Calculated properties

When yttrium oxysulphate in C2/c is calculated with DFT (r2SCAN), the ε(0) is 13. We ran DFT (r2SCAN) on Ge$_{5}$SSe$_{2}$Te$_{2}$ in R3m (remark: doubtful: it relaxed to a cell whose proportions differ from the given one's by over 8%) and found that its ε(0) is 55. When MgAgAs-type ErPtSb is calculated with DFT (r2SCAN), the ε(0) is 20. When La$_{5}$O$_{2}$NS$_{4}$ in C2/m is calculated with DFT (r2SCAN), the ε(0) is 20. We ran DFT (PBEsol) on YAgS2 in P2/m and found that its ε(0) is 15. Experiment gives PbZr0.25Ti0.75O3 (alloy, tetragonal perovskite, P4mm) a static permittivity of 300 (at 1 kHz, sputtered film on Pt/Ti/Si). When PZT 25/75 in I4mm is calculated with DFT (r2SCAN), the ε(0) is 73. When CsNaSe in P4/nmm is calculated with GAM, the ε(0) is 10. We ran r2SCAN+D4 on HfTeO$_{4}$ in Pca2$_{1}$ and found that its ε(0) is 24.